First-principles data

Crystal, Space group, System, Theory, Result
C15H12O4, P21, -, r2SCAN+rVV10, occupation n_2p per C atom 2.7; normalized first moment of the occupied C 2p projected density of states about the VBM -4.68 eV; occupation n_1s per H atom 0.7; normalized first moment of the occupied H 1s projected density of states about the VBM -5.31 eV; occupation n_2p per O atom 4.6; normalized first moment of the occupied O 2p projected density of states about the VBM -3.61 eV
monoclinic BaCuNiF6, "C2, monoclinic", -, PBEsol+DMFT, largest long-lived d-shell local moment in the paramagnetic state 1.923 μB; largest unscreened (instantaneous) d-shell local moment 1.942 μB
YAG (Y3Al5O12), -, "point defect Cr_Al, at (0, 0, 0), Wyckoff 16a", r2SCAN with HSE06 band edges, trap level E_t − E_v (3+/2+) 0.05 eV; trap depth E_c − E_t (3+/2+) 6.20 eV; trap level E_t − E_v (2+/1+) 0.91 eV; trap depth E_c − E_t (2+/1+) 5.34 eV; trap level E_t − E_v (1+/0) 2.05 eV; trap depth E_c − E_t (1+/0) 4.21 eV
triclinic Cu2FeAsO6, "P1, triclinic", -, r2SCAN+U, phonon cut-off frequency ν_max 705 cm⁻¹; highest longitudinal-optic mode frequency at the Brillouin zone centre 705 cm⁻¹; average phonon frequency ⟨ω⟩ 361 cm⁻¹; Debye temperature from the mean phonon frequency 692 K; maximum phonon gap 0 cm⁻¹; ZPE 67.1 meV atom⁻¹
monoclinic Cd2Si2AsP3, "C2, monoclinic", -, r2SCAN+rVV10, density ρ 4.30 g/cm^3; ΔE vs. competing phases 3 meV atom⁻¹; cohesive energy 3.50 eV/atom
Hf3Cu4Si2, P-62m, -, r2SCAN meta-GGA, d_NN(Cu–Si) 2.41 angstrom; nearest-neighbour Cu–Cu distance 2.51 angstrom; d_NN(Hf–Cu) 2.59 angstrom
tetragonal V2CrRh, "P4/mmm, tetragonal", -, r2SCAN meta-GGA, free-carrier plasma frequency 3.70 eV; root mean square (RMS) electron velocity on the Fermi surface 3.32 ×10⁵ m/s; ρλ 13.5 ×10⁻¹⁶ Ω m²; min. plasma freq. 3.38 eV; highest plasma frequency ω_p in any direction 3.85 eV; ρλ product along the best axis 12.4 ×10⁻¹⁶ Ω m²
eta-AuSn4, Ccce, -0.8% uniaxial strain along [001], DFT (PBEsol), wavenumber of the lowest-lying optical phonon at the Brillouin zone centre (negative if imaginary) 31.90 cm⁻¹